amorphous Ta48Ti26W26 oxide was studied in r2SCAN+rVV10 (remark: a learned potential made the glass; this method failed its lab check; its conductivities tend to be low), where its Allen-Feldman thermal conductivity at 100 K equals 0.344 W m⁻¹ K⁻¹, its Allen-Feldman thermal conductivity at 150 K equals 0.462 W m⁻¹ K⁻¹, its Allen-Feldman thermal conductivity at 200 K equals 0.546 W m⁻¹ K⁻¹, its Allen-Feldman thermal conductivity at 250 K equals 0.607 W m⁻¹ K⁻¹, its Allen-Feldman thermal conductivity at 400 K equals 0.713 W m⁻¹ K⁻¹ and its Allen-Feldman thermal conductivity at 500 K equals 0.748 W m⁻¹ K⁻¹. Within r2SCAN+rVV10, B48C13N39 glass (at.%, mass density 3.109 g cm⁻³) (remark: a learned potential made the glass; the glass is under strong stress; this method failed its lab check; its conductivities tend to be low) is found to have an Allen-Feldman thermal conductivity at 100 K of 0.459 W m⁻¹ K⁻¹, an Allen-Feldman thermal conductivity at 150 K of 0.901 W m⁻¹ K⁻¹, an Allen-Feldman thermal conductivity at 200 K of 1.36 W m⁻¹ K⁻¹, an Allen-Feldman thermal conductivity at 250 K of 1.79 W m⁻¹ K⁻¹, an Allen-Feldman thermal conductivity at 400 K of 2.69 W m⁻¹ K⁻¹ and an Allen-Feldman thermal conductivity at 500 K of 3.05 W m⁻¹ K⁻¹. Si0.83Sr0.17O0.45N0.92 glass was studied in r2SCAN+rVV10 (remark: a learned potential made the glass; this method failed its lab check; its conductivities tend to be low), where its Allen-Feldman thermal conductivity at 600 K equals 1.14 W m⁻¹ K⁻¹. Within r2SCAN+rVV10, Si62B22C10N6 glass (mass density 2.080 g cm⁻³) (remark: a learned potential made the glass; this method failed its lab check; its conductivities tend to be low) is found to have an Allen-Feldman thermal conductivity at 100 K of 0.371 W m⁻¹ K⁻¹, an Allen-Feldman thermal conductivity at 150 K of 0.510 W m⁻¹ K⁻¹, an Allen-Feldman thermal conductivity at 200 K of 0.593 W m⁻¹ K⁻¹, an Allen-Feldman thermal conductivity at 250 K of 0.644 W m⁻¹ K⁻¹, an Allen-Feldman thermal conductivity at 400 K of 0.712 W m⁻¹ K⁻¹ and an Allen-Feldman thermal conductivity at 500 K of 0.731 W m⁻¹ K⁻¹.